Simulation summary

We ran r²SCAN+rVV10 on Ca$_3$MgTe$_4$ in Cmmm and found that its mean Bader charge on calcium atoms is 1.47 e, its mean Bader charge on magnesium atoms is 1.65 e and its mean Bader charge on tellurium atoms is -1.51 e.
We ran r²SCAN on Co$_3$(C$_4$O$_4$)$_2$(OH)$_2$ in C2/m and found that its mean Bader charge on cobalt atoms is 1.45 e, its mean Bader charge on hydrogen atoms is 0.58 e, its mean Bader charge on carbon atoms is 0.88 e and its mean Bader charge on oxygen atoms is -1.25 e.
We ran r²SCAN on Y$_3$Si$_2$O$_8$Cl in Pnma and found that its mean Bader charge on yttrium atoms is 2.30 e, its mean Bader charge on silicon atoms is 3.31 e, its mean Bader charge on oxygen atoms is -1.59 e and its mean Bader charge on chlorine atoms is -0.78 e.
We ran r²SCAN on HfZr$_2$Ni$_3$PdAs$_4$ in Pm and found that its mean Bader charge on hafnium atoms is 1.72 e, its mean Bader charge on zirconium atoms is 1.59 e, its mean Bader charge on nickel atoms is -0.17 e, its mean Bader charge on palladium atoms is -0.51 e and its mean Bader charge on arsenic atoms is -0.97 e.
When AuAg4Te5 in I4/m is calculated with r²SCAN+rVV10, the mean Bader charge on silver atoms is 0.18 e, the mean Bader charge on gold atoms is -0.21 e and the mean Bader charge on tellurium atoms is -0.10 e.
We ran r²SCAN on Mg$_5$Ir$_6$Sn in Cmmm and found that its mean Bader charge on magnesium atoms is 1.62 e, its mean Bader charge on iridium atoms is -1.51 e and its mean Bader charge on tin atoms is 0.93 e.
When KGe3SbO9 in P-6c2 is calculated with r²SCAN, the mean Bader charge on potassium atoms is 0.91 e, the mean Bader charge on germanium atoms is 2.52 e, the mean Bader charge on antimony atoms is 3.20 e and the mean Bader charge on oxygen atoms is -1.30 e.
We ran r²SCAN on PuRuSi in Pnma and found that its mean Bader charge on plutonium atoms is 1.17 e, its mean Bader charge on ruthenium atoms is -1.03 e and its mean Bader charge on silicon atoms is -0.14 e.
We ran r²SCAN on NiAu$_2$Zn$_5$ in I4/mmm and found that its mean Bader charge on nickel atoms is -0.29 e, its mean Bader charge on gold atoms is -0.59 e and its mean Bader charge on zinc atoms is 0.30 e.
When CoIrPt in I4mm is calculated with r²SCAN, the mean Bader charge on cobalt atoms is 0.54 e, the mean Bader charge on iridium atoms is -0.21 e and the mean Bader charge on platinum atoms is -0.33 e.
When La(BH$_4$)$_3$ in Fm$\bar{3}$c is calculated with r²SCAN, the mean Bader charge on lanthanum atoms is 2.10 e, the mean Bader charge on boron atoms is 1.80 e and the mean Bader charge on hydrogen atoms is -0.63 e.
We ran r²SCAN on MoPd$_{12}$Ga$_3$ in P4/mmm and found that its mean Bader charge on molybdenum atoms is 1.09 e, its mean Bader charge on palladium atoms is -0.26 e and its mean Bader charge on gallium atoms is 0.67 e.
We ran r²SCAN+rVV10 on TlBa$_6$Te$_2$I$_3$ in C2/m and found that its mean Bader charge on thallium atoms is -2.15 e, its mean Bader charge on barium atoms is 1.29 e, its mean Bader charge on tellurium atoms is -1.47 e and its mean Bader charge on iodine atoms is -0.89 e.
When Pd$_8$Al$_2$Ge in C2/m is calculated with r²SCAN, the mean Bader charge on palladium atoms is -0.55 e, the mean Bader charge on aluminum atoms is 1.96 e and the mean Bader charge on germanium atoms is 0.49 e.
We ran r²SCAN on Y6Fe2Sb in Immm and found that its mean Bader charge on yttrium atoms is 1.05 e, its mean Bader charge on iron atoms is -2.04 e and its mean Bader charge on antimony atoms is -2.22 e.
We ran r²SCAN on Ca$_4$NpN$_4$ in C2/m and found that its mean Bader charge on calcium atoms is 1.35 e, its mean Bader charge on neptunium atoms is 2.21 e and its mean Bader charge on nitrogen atoms is -1.74 e.
When Cs$_2$PbCoBr$_6$ in C2/m is calculated with r²SCAN+U+rVV10, the mean Bader charge on cesium atoms is 0.86 e, the mean Bader charge on lead atoms is 1.15 e, the mean Bader charge on cobalt atoms is 1.13 e and the mean Bader charge on bromine atoms is -0.67 e.
When Cu$_2$Ag$_5$Au$_5$ in C2/m is calculated with r²SCAN, the mean Bader charge on copper atoms is 0.29 e, the mean Bader charge on silver atoms is 0.15 e and the mean Bader charge on gold atoms is -0.27 e.
When Y8NSe3S3 in R-3m is calculated with r²SCAN, the mean Bader charge on yttrium atoms is 1.59 e, the mean Bader charge on nitrogen atoms is -2.14 e, the mean Bader charge on selenium atoms is -1.65 e and the mean Bader charge on sulfur atoms is -1.88 e.
We ran r²SCAN on V2IrC in P63/mmc and found that its mean Bader charge on vanadium atoms is 1.37 e, its mean Bader charge on iridium atoms is -1.00 e and its mean Bader charge on carbon atoms is -1.74 e.
We ran r²SCAN on Hf3RhIr2 in P4/mmm and found that its mean Bader charge on hafnium atoms is 1.71 e, its mean Bader charge on rhodium atoms is -1.49 e and its mean Bader charge on iridium atoms is -1.81 e.
When AgSn$_4$(PO$_4$)$_6$ in P$\bar{1}$ is calculated with r²SCAN, the mean Bader charge on silver atoms is 1.10 e, the mean Bader charge on tin atoms is 2.78 e, the mean Bader charge on phosphorus atoms is 3.91 e and the mean Bader charge on oxygen atoms is -1.49 e.
When La6AsP4 in Cmcm is calculated with r²SCAN+rVV10, the mean Bader charge on lanthanum atoms is 1.51 e, the mean Bader charge on arsenic atoms is -1.81 e and the mean Bader charge on phosphorus atoms is -1.81 e.
When Ni$_3$PtCu in C2/m is calculated with r²SCAN, the mean Bader charge on nickel atoms is 0.15 e, the mean Bader charge on platinum atoms is -0.62 e and the mean Bader charge on copper atoms is 0.18 e.
We ran r²SCAN+rVV10 on EuAcS2 in P4/mmm and found that its mean Bader charge on europium atoms is 1.40 e, its mean Bader charge on actinium atoms is 1.78 e and its mean Bader charge on sulfur atoms is -1.59 e.
When Ca$_2$Pt$_6$GeP in Pmmn is calculated with r²SCAN, the mean Bader charge on calcium atoms is 1.49 e, the mean Bader charge on platinum atoms is -0.61 e, the mean Bader charge on germanium atoms is 0.49 e and the mean Bader charge on phosphorus atoms is 0.19 e.
When C10H8Cl2MnN2 in Pban is calculated with r²SCAN+rVV10, the mean Bader charge on nitrogen atoms is -1.35 e, the mean Bader charge on hydrogen atoms is 0.10 e, the mean Bader charge on manganese atoms is 1.45 e, the mean Bader charge on carbon atoms is 0.20 e and the mean Bader charge on chlorine atoms is -0.75 e.
When Pb(AsF$_6$)F in P$\bar{1}$ is calculated with r²SCAN+rVV10, the mean Bader charge on lead atoms is 1.68 e, the mean Bader charge on arsenic atoms is 3.27 e and the mean Bader charge on fluorine atoms is -0.71 e.
When Ca3Au4Ge4 in Immm is calculated with r²SCAN, the mean Bader charge on calcium atoms is 1.46 e, the mean Bader charge on gold atoms is -0.89 e and the mean Bader charge on germanium atoms is -0.20 e.
We ran r²SCAN on SrHf2Pt2 in I4/mmm and found that its mean Bader charge on strontium atoms is 1.35 e, its mean Bader charge on hafnium atoms is 1.50 e and its mean Bader charge on platinum atoms is -2.18 e.
We ran r²SCAN+rVV10 on C5H5CoN5O3 in P-1 and found that its mean Bader charge on cobalt atoms is 1.39 e, its mean Bader charge on carbon atoms is 0.80 e, its mean Bader charge on oxygen atoms is -1.26 e, its mean Bader charge on nitrogen atoms is -0.66 e and its mean Bader charge on hydrogen atoms is 0.35 e.
We ran r²SCAN on RbCeRuH6 in F-43m and found that its mean Bader charge on rubidium atoms is 0.73 e, its mean Bader charge on cerium atoms is 1.93 e, its mean Bader charge on ruthenium atoms is 0.16 e and its mean Bader charge on hydrogen atoms is -0.47 e.